Calculated properties

## Cu2Ag (Cmcm)
LDA results
cell volume V: 152.9 Å³
number of formula units Z: 4

## AuGeP<sub>2</sub> (#122)
MACE-MPA-0 (machine-learned potential) results
unit cell volume (16 atoms): 335.2 Å³

## TaV<sub>3</sub>Pt<sub>8</sub>Ni<sub>4</sub> (#23)
MACE-MPA-0 (machine-learned potential) results
cell volume: 452.6 Å³
number of atoms in the cell: 32

## Ca<sub>3</sub>Ag<sub>3</sub>P<sub>2</sub>Sb (#174)
PBE results
unit cell volume (Z = 1): 197.0 Å³
volume per atom: 21.88 Å³

## TiRuPtAl (#119)
SevenNet-0 (machine-learned potential) results
remark: doubtful: it relaxed to a cell whose proportions differ from the given one's by over 8%
conventional cell volume (8 atoms): 117.1 Å³

## CsScHf<sub>2</sub>O<sub>6</sub> (#123)
MACE-MPA-0 (machine-learned potential) results
volume of the conventional unit cell (10 atoms): 139.9 Å³
volume per atom: 13.99 Å³

## Rb<sub>2</sub>BrCl<sub>5</sub> (#11)
r²SCAN results
unit cell volume: 498.9 Å³
number of formula units Z: 2

## AuSi<sub>3</sub>C<sub>4</sub>As (#156)
r²SCAN results
unit-cell volume: 107.3 Å³
number of atoms in the cell: 9
volume per atom: 11.92 Å³

## Ba2TiSi2O8 (P4bm)
rigid-ion Morse (force field) results
cell volume V (Z = 2): 381.5 Å³
volume per atom: 14.67 Å³

## Ni<sub>3</sub>Sb (#166)
PBE results
volume of the unit cell (hexagonal axes): 176.8 Å³
number of atoms in the cell: 12

## Ag<sub>8</sub>CuMg<sub>15</sub>Ga<sub>7</sub>SnS<sub>32</sub> (#1)
HSEsol results
conventional cell volume (Z = 1): 1386 Å³

## palladium monogermanide (#166)
r²SCAN results
volume of the conventional unit cell (hexagonal axes, Z = 6): 209.8 Å³